* MoB3 in R-3m, dilute Si solute: r2SCAN E_sol(Si) 2.40 eV, heat of solution of silicon at its solubility limit 2.58 eV, relaxation volume of the Si solute -2.0 Å³